Calculated properties

r2SCAN+rVV10 run on Mn(SCN)2 (No. 12) finished: main component V_zz of the EFG tensor at N = -3.11 ×10²¹ V/m², nitrogen electric field gradient (EFG) asymmetry parameter = 0.07, N quadrupolar coupling magnitude = 1.54 MHz, highest pure quadrupole resonance frequency of nitrogen = 1.18 MHz, main component V_zz of the EFG tensor at S = 20.4 ×10²¹ V/m², sulfur electric field gradient (EFG) asymmetry parameter = 0.03
r2SCAN+U run on CoFeSbO6 (No. 163) finished: main component V_zz of the EFG tensor at Sb = 6.09 ×10²¹ V/m², antimony electric field gradient (EFG) asymmetry parameter = 0.00, Sb quadrupolar coupling magnitude = 79.9 MHz, highest pure quadrupole resonance frequency of antimony = 24.0 MHz, main component V_zz of the EFG tensor at O = -11.7 ×10²¹ V/m², oxygen electric field gradient (EFG) asymmetry parameter = 0.22
r²SCAN run on SrIrIn2Ga2 (No. 51) finished: main component V_zz of the EFG tensor at Sr = 4.18 ×10²¹ V/m², strontium electric field gradient (EFG) asymmetry parameter = 0.80, Sr quadrupolar coupling magnitude = 30.8 MHz, highest pure quadrupole resonance frequency of strontium = 4.86 MHz, main component V_zz of the EFG tensor at In = 9.14 ×10²¹ V/m², indium electric field gradient (EFG) asymmetry parameter = 0.12
r2SCAN+U run on Sr2ZrVO6 (No. 14) finished: main component V_zz of the EFG tensor at Sr = -3.30 ×10²¹ V/m², strontium electric field gradient (EFG) asymmetry parameter = 0.44, Sr quadrupolar coupling magnitude = 24.3 MHz, highest pure quadrupole resonance frequency of strontium = 3.99 MHz, main component V_zz of the EFG tensor at Zr = 6.07 ×10²¹ V/m², zirconium electric field gradient (EFG) asymmetry parameter = 0.39
r²SCAN run on Ba2Au4InGa3 (No. 115) finished: main component V_zz of the EFG tensor at Ba = 2.10 ×10²¹ V/m², barium electric field gradient (EFG) asymmetry parameter = 0.14, Ba quadrupolar coupling magnitude = 12.0 MHz, highest pure quadrupole resonance frequency of barium = 6.02 MHz, main component V_zz of the EFG tensor at In = -4.47 ×10²¹ V/m², indium electric field gradient (EFG) asymmetry parameter = 0.00
r2SCAN+rVV10 run on GaSnI2Cl (No. 63) finished: main component V_zz of the EFG tensor at Ga = -1.14 ×10²¹ V/m², gallium electric field gradient (EFG) asymmetry parameter = 0.21, Ga quadrupolar coupling magnitude = 4.71 MHz, highest pure quadrupole resonance frequency of gallium = 2.37 MHz, main component V_zz of the EFG tensor at Sn = 9.69 ×10²¹ V/m², tin electric field gradient (EFG) asymmetry parameter = 0.07
r²SCAN run on Co4AgGa5 (No. 123) finished: main component V_zz of the EFG tensor at Ag = 3.26 ×10²¹ V/m², silver electric field gradient (EFG) asymmetry parameter = 0.00
r²SCAN run on Pb2GaAlS5 (No. 36) finished: main component V_zz of the EFG tensor at Ga = -4.70 ×10²¹ V/m², gallium electric field gradient (EFG) asymmetry parameter = 0.41, Ga quadrupolar coupling magnitude = 19.4 MHz, highest pure quadrupole resonance frequency of gallium = 9.99 MHz, main component V_zz of the EFG tensor at Al = 0.36 ×10²¹ V/m², aluminum electric field gradient (EFG) asymmetry parameter = 0.47
r2SCAN+rVV10 run on Fr2YbAgCl6 (No. 225) finished: main component V_zz of the EFG tensor at Fr = -0.132 ×10²¹ V/m², francium electric field gradient (EFG) asymmetry parameter = 0.00, main component V_zz of the EFG tensor at Ag = -0.48 ×10²¹ V/m², silver electric field gradient (EFG) asymmetry parameter = 0.00, main component V_zz of the EFG tensor at Cl = 7.29 ×10²¹ V/m², chlorine electric field gradient (EFG) asymmetry parameter = 0.06
r2SCAN+rVV10 run on Fe2VS3 (No. 11) finished: main component V_zz of the EFG tensor at V = 1.35 ×10²¹ V/m², vanadium electric field gradient (EFG) asymmetry parameter = 0.38, V quadrupolar coupling magnitude = 1.70 MHz, highest pure quadrupole resonance frequency of vanadium = 0.359 MHz
r²SCAN run on La2MnScS5 (No. 36) finished: main component V_zz of the EFG tensor at Mn = 5.92 ×10²¹ V/m², manganese electric field gradient (EFG) asymmetry parameter = 0.22, Mn quadrupolar coupling magnitude = 47.2 MHz, highest pure quadrupole resonance frequency of manganese = 14.0 MHz, main component V_zz of the EFG tensor at Sc = -1.12 ×10²¹ V/m², scandium electric field gradient (EFG) asymmetry parameter = 0.48
r²SCAN run on VPdAu6 (No. 123) finished: main component V_zz of the EFG tensor at V = -0.67 ×10²¹ V/m², V quadrupolar coupling magnitude = 0.844 MHz, highest pure quadrupole resonance frequency of vanadium = 0.180 MHz, main component V_zz of the EFG tensor at Pd = 2.30 ×10²¹ V/m², palladium electric field gradient (EFG) asymmetry parameter = 0.09
r2SCAN+rVV10 run on BaPTe3 (No. 14) finished: main component V_zz of the EFG tensor at Ba = 2.12 ×10²¹ V/m², barium electric field gradient (EFG) asymmetry parameter = 0.74, Ba quadrupolar coupling magnitude = 12.1 MHz, highest pure quadrupole resonance frequency of barium = 6.56 MHz, main component V_zz of the EFG tensor at P = 1.42 ×10²¹ V/m², phosphorus electric field gradient (EFG) asymmetry parameter = 0.13
r2SCAN+U run on Sr3Fe2ScO9 (No. 164) finished: main component V_zz of the EFG tensor at Fe = 0.58 ×10²¹ V/m², iron electric field gradient (EFG) asymmetry parameter = 0.00, main component V_zz of the EFG tensor at Sc = -0.46 ×10²¹ V/m², scandium electric field gradient (EFG) asymmetry parameter = 0.00, Sc quadrupolar coupling magnitude = 2.46 MHz, highest pure quadrupole resonance frequency of scandium = 0.527 MHz
r2SCAN+U run on MgFe2SbO6 (No. 1) finished: main component V_zz of the EFG tensor at Mg = 0.67 ×10²¹ V/m², magnesium electric field gradient (EFG) asymmetry parameter = 0.24, Mg quadrupolar coupling magnitude = 3.23 MHz, highest pure quadrupole resonance frequency of magnesium = 0.958 MHz, main component V_zz of the EFG tensor at Sb = -1.89 ×10²¹ V/m², antimony electric field gradient (EFG) asymmetry parameter = 0.29
r²SCAN run on Mg5Zn4Al4 (No. 87) finished: main component V_zz of the EFG tensor at Zn = 0.86 ×10²¹ V/m², zinc electric field gradient (EFG) asymmetry parameter = 0.22, Zn quadrupolar coupling magnitude = 2.55 MHz, highest pure quadrupole resonance frequency of zinc = 0.757 MHz, main component V_zz of the EFG tensor at Al = 0.88 ×10²¹ V/m², aluminum electric field gradient (EFG) asymmetry parameter = 0.33
r²SCAN run on Y6PtSe3S2 (No. 12) finished: main component V_zz of the EFG tensor at S = -0.45 ×10²¹ V/m², sulfur electric field gradient (EFG) asymmetry parameter = 0.86, S quadrupolar coupling magnitude = 0.754 MHz, highest pure quadrupole resonance frequency of sulfur = 0.421 MHz
r²SCAN run on Mg2IrGa6 (No. 164) finished: main component V_zz of the EFG tensor at Mg = 1.30 ×10²¹ V/m², magnesium electric field gradient (EFG) asymmetry parameter = 0.00, Mg quadrupolar coupling magnitude = 6.26 MHz, highest pure quadrupole resonance frequency of magnesium = 1.88 MHz, main component V_zz of the EFG tensor at Ga = -5.74 ×10²¹ V/m², gallium electric field gradient (EFG) asymmetry parameter = 0.63
r²SCAN run on Hf6CrSi2 (P-62m) finished: main component V_zz of the EFG tensor at Cr = 4.90 ×10²¹ V/m², chromium electric field gradient (EFG) asymmetry parameter = 0.03, Cr quadrupolar coupling magnitude = 17.8 MHz, highest pure quadrupole resonance frequency of chromium = 8.88 MHz, main component V_zz of the EFG tensor at Si = 1.43 ×10²¹ V/m², silicon electric field gradient (EFG) asymmetry parameter = 0.06
r²SCAN run on Mg2ScPaN4 (No. 10) finished: main component V_zz of the EFG tensor at Sc = -2.12 ×10²¹ V/m², scandium electric field gradient (EFG) asymmetry parameter = 0.83, Sc quadrupolar coupling magnitude = 11.3 MHz, highest pure quadrupole resonance frequency of scandium = 2.24 MHz, main component V_zz of the EFG tensor at Pa = 27.5 ×10²¹ V/m², protactinium electric field gradient (EFG) asymmetry parameter = 0.35
r2SCAN+rVV10 run on AlTe (No. 164) finished: main component V_zz of the EFG tensor at Al = -3.48 ×10²¹ V/m², aluminum electric field gradient (EFG) asymmetry parameter = 0.00, Al quadrupolar coupling magnitude = 12.3 MHz, highest pure quadrupole resonance frequency of aluminum = 3.70 MHz, main component V_zz of the EFG tensor at Te = -14.9 ×10²¹ V/m², tellurium electric field gradient (EFG) asymmetry parameter = 0.00
r2SCAN+rVV10 run on Ba2CaIn2Bi4 (No. 12) finished: main component V_zz of the EFG tensor at Ba = 1.31 ×10²¹ V/m², barium electric field gradient (EFG) asymmetry parameter = 0.74, Ba quadrupolar coupling magnitude = 7.45 MHz, highest pure quadrupole resonance frequency of barium = 4.05 MHz, main component V_zz of the EFG tensor at Ca = 1.09 ×10²¹ V/m², calcium electric field gradient (EFG) asymmetry parameter = 0.83
r²SCAN run on CrMnRu2 (No. 38) finished: main component V_zz of the EFG tensor at Cr = 1.64 ×10²¹ V/m², chromium electric field gradient (EFG) asymmetry parameter = 0.15, Cr quadrupolar coupling magnitude = 5.96 MHz, highest pure quadrupole resonance frequency of chromium = 2.99 MHz, main component V_zz of the EFG tensor at Mn = 2.99 ×10²¹ V/m², manganese electric field gradient (EFG) asymmetry parameter = 0.03
r²SCAN run on Ta6RhSn (No. 200) finished: main component V_zz of the EFG tensor at Ta = -13.8 ×10²¹ V/m², tantalum electric field gradient (EFG) asymmetry parameter = 0.59, Ta quadrupolar coupling magnitude = 1061 MHz, highest pure quadrupole resonance frequency of tantalum = 219 MHz, main component V_zz of the EFG tensor at Rh = 0.00 ×10²¹ V/m², main component V_zz of the EFG tensor at Sn = 0.00 ×10²¹ V/m²